RbAlF4 (P4/mbm) | HSE | calculated smallest valence-to-conduction band separation at the same k-point: 9.66 eV | calculated SOC-corrected band gap: 9.52 eV